## SnHfS3 (space group Pnma)
PET-MAD-S 1.6 (machine-learned potential) results
volume of the unit cell: 496.0 Å³
number of formula units Z: 4
volume per atom: 24.80 Å³

## NiAs-type MgSe (space group P63/mmc)
DFT-r2SCAN results
volume of the unit cell (4 atoms): 82.20 Å³

## K2Fe2PdO5 (space group R32)
DFT-r2SCAN results
volume of the unit cell (hexagonal axes, 90 atoms): 1385 Å³

## Ir2CuZn4 (space group Cmmm)
SevenNet-l3i5 (machine-learned potential) results
volume of the unit cell (Z = 2): 211.3 Å³

## HgNb2O6 (space group Pbcn)
r²SCAN+rVV10 results
volume of the unit cell (36 atoms): 455.0 Å³

## Pb2Zn2SeSTe2 (space group P3m1)
DFT-PBE results
volume of the unit cell: 273.2 Å³
number of formula units Z: 1

## B1 silver chloride
DFT-r2SCAN results
volume of the unit cell (8 atoms): 170.6 Å³
volume per atom: 21.33 Å³

## iron orthosilicate spinel
DFT-PBEsol results
volume of the unit cell: 542.9 Å³
number of atoms in the cell: 56

## Ta2NbRu (space group P4/mmm)
PET-OMAD-S (machine-learned potential) results
volume of the unit cell: 65.50 Å³
number of atoms in the cell: 4
volume per atom: 16.37 Å³

## AcBiO2Te (space group I4mm)
r²SCAN+rVV10 results
volume of the unit cell: 221.6 Å³
number of formula units Z: 2

## LuKO2 (space group R-3m)
SevenNet-l3i5 (machine-learned potential) results
volume of the unit cell (hexagonal axes, Z = 3): 213.1 Å³
volume per atom: 17.76 Å³

## hexagonal YAlO3 (space group P63/mmc)
DFT (LDA) results
volume of the unit cell (10 atoms): 113.5 Å³

## V2TaCrNb2C6 (space group C2)
MACE-MPA-0 (machine-learned potential) results
remark: not the ground state
volume of the unit cell: 244.2 Å³
number of formula units Z: 2

## KSbSe2 (space group P-1)
RPBE results
volume of the unit cell: 612.0 Å³
number of formula units Z: 4

## V2MnCoSb2 (space group R3m)
DFT-PBE results
volume of the unit cell (hexagonal axes): 295.3 Å³
number of formula units Z: 3

## Ca4SrTe5 (space group R-3m)
DFT-PBEsol results
volume of the unit cell (hexagonal axes): 966.3 Å³
number of formula units Z: 3